Computed values

| Crystal | Symmetry | System | Functional | Remark | Result |
|---|---|---|---|---|---|
| TlAlSiO4 | Pnma, no. 62 | point defect Eu_Tl | r2SCAN with HSE06 band edges | further charges may be stable | (2+/1+) defect level above the top of the valence band 1.54 eV; (2+/1+) defect level below the bottom of the conduction band 3.29 eV |
| Mg3MoN4 | Pmn21, no. 31 | point defect O_N, site 4b, x/a = 0.23, y/b = 0.68, z/c = 0.6 | hybrid DFT (HSE06) | - | (1+/0) defect level above the top of the valence band 3.19 eV; donor ionization energy (1+/0) 1.07 eV |
| Ga2AlN3 | Imm2 | Ga vacancy | r2SCAN with HSE06 band edges | - | (3+/1+) defect level above the top of the valence band 0.66 eV; (3+/1+) defect level below the bottom of the conduction band 3.11 eV; (1+/0) defect level above the top of the valence band 0.82 eV; donor ionization energy (1+/0) 2.95 eV; acceptor ionization energy (0/1-) 1.84 eV; (0/1-) defect level below the bottom of the conduction band 1.93 eV |
| Cu2Ga2Se3S | C2 | Cu on Ga's site | hybrid DFT (HSE06) | - | (1-/2-) defect level above the top of the valence band 0.80 eV; (1-/2-) defect level below the bottom of the conduction band 0.73 eV |
| MgIn2S4 | Fd-3m | In on S's site | DD-RSH-CAM | - | (3+/1+) defect level above the top of the valence band 2.53 eV; (3+/1+) defect level below the bottom of the conduction band 0.80 eV; (1+/1-) defect level above the top of the valence band 2.68 eV; (1+/1-) defect level below the bottom of the conduction band 0.65 eV; (1-/2-) defect level above the top of the valence band 3.04 eV; (1-/2-) defect level below the bottom of the conduction band 0.29 eV |
| InAl3P4 | P-43m, no. 215 | point defect Al_i | hybrid DFT (HSE06) | further charges may be stable | (3+/2+) defect level above the top of the valence band 1.24 eV; (3+/2+) defect level below the bottom of the conduction band 1.16 eV; (2+/1+) defect level above the top of the valence band 1.72 eV; (2+/1+) defect level below the bottom of the conduction band 0.69 eV; (1+/0) defect level above the top of the valence band 2.33 eV; donor ionization energy (1+/0) 0.08 eV |
| SrAl4O7 | C2/c, no. 15 | point defect V_Al, at (0.12, 0.44, 0.77), Wyckoff 8f | hybrid DFT (HSE06) | further charges may be stable | (2-/3-) defect level above the top of the valence band 3.27 eV; (2-/3-) defect level below the bottom of the conduction band 2.28 eV |
| Li2HfO3 | C2/c, no. 15 | point defect Li_Hf | hybrid DFT (HSE06) | - | (2-/3-) defect level above the top of the valence band 1.44 eV; (2-/3-) defect level below the bottom of the conduction band 4.58 eV |
| Ag2InAlSe4 | I-4, no. 82 | point defect F_Se | r2SCAN+rVV10 with HSE06 band edges | - | (1+/1-) defect level above the top of the valence band 1.01 eV; (1+/1-) defect level below the bottom of the conduction band 0.60 eV |
| Mg2B2O5 | P-1 | N on O's site, site 2i at 0.06 0.86 0.3 | r2SCAN with HSE06 band edges | - | acceptor ionization energy (0/1-) 2.79 eV; (0/1-) defect level below the bottom of the conduction band 4.39 eV |
| BiCuO2 | P21/m | Sn on Bi's site | DD-RSH-CAM | - | (1+/0) defect level above the top of the valence band 1.55 eV; donor ionization energy (1+/0) 0.92 eV; acceptor ionization energy (0/1-) 1.88 eV; (0/1-) defect level below the bottom of the conduction band 0.59 eV |
| Ca2Al2O5 | Fmmm, no. 69 | point defect V_Ca | r2SCAN with HSE06 band edges | further charges may be stable | (1-/2-) defect level above the top of the valence band 1.40 eV; (1-/2-) defect level below the bottom of the conduction band 3.76 eV |